Hg2(SO3)(SO4) (Pm) by r²SCAN → total spin moment 0.00 μB/formula unit
orthorhombic AgBiS (Pnma, orthorhombic) by r²SCAN+rVV10 → total spin moment 0.00 μB/formula unit
orthorhombic Ta2NbVC4 (Pmmn, orthorhombic) by r²SCAN → total spin moment 0.00 μB/formula unit
tetragonal MnCoNi6 (P4/mmm, tetragonal) by LDA → total spin moment 8.14 μB/formula unit